Calculated properties

| compound | symmetry | theory | result |
|---|---|---|---|
| Bi2Ti8V | C2/m | DFT (r2SCAN) | N(EF) including spin-orbit coupling 0.62 per eV per atom |
| Ca2PtCuN | P4/mmm | DFT (r2SCAN) | N(EF) including spin-orbit coupling 0.12 per eV per atom; cohesive energy with SOC 4.28 eV/atom |
| Ga2In3Sn4 | C2/c | DFT (r2SCAN) | N(EF) including spin-orbit coupling 0.36 per eV per atom |
| Ir2Nb5V | P-4m2 | DFT (r2SCAN) | N(EF) including spin-orbit coupling 0.57 per eV per atom; cohesive energy with SOC 6.62 eV/atom |